Calculated properties

BaAl4O7 (C2/c)
functional: rigid-ion Morse (force field)
unit cell volume: 632.1 Å³
number of atoms in the cell: 48

AsRhF6 (R-3)
functional: PBEsol
unit cell volume (hexagonal axes, 24 atoms): 318.6 Å³

GaAl₂SI₅ (P1̄, triclinic)
functional: r2SCAN
unit cell volume (Z = 4): 1598 Å³

SiO₂ (P1, triclinic)
functional: r2SCAN
unit cell volume: 204.8 Å³
number of atoms in the cell: 12
volume per atom: 17.06 Å³

Rh2S3 (R-3c)
functional: r2SCAN
unit cell volume (hexagonal axes, 30 atoms): 493.3 Å³

CrIr₂Ge (Fm3̄m, cubic)
functional: TM
unit cell volume (Z = 4): 221.8 Å³

Sn₂SeS (Pmc2₁, orthorhombic)
functional: optB86b-vdW
unit cell volume (8 atoms): 206.6 Å³

LiZrRuAs (F4̄3m, cubic)
functional: SevenNet-0+D3(BJ) (machine-learned potential)
unit cell volume (Z = 4): 239.6 Å³
volume per atom: 14.97 Å³

NaFeO₂ (P3₁21, trigonal)
functional: PBE
unit cell volume (12 atoms): 163.6 Å³
volume per atom: 13.63 Å³

rock salt MgSe (Fm3̄m, cubic)
functional: r2SCAN
unit cell volume (Z = 4): 163.1 Å³

VMoP₂ (P6̄m2, hexagonal)
functional: r2SCAN
unit cell volume: 221.8 Å³
number of atoms in the cell: 16

LaCd3 (Fm-3m)
functional: PBEsol
unit cell volume (Z = 4): 384.7 Å³
volume per atom: 24.05 Å³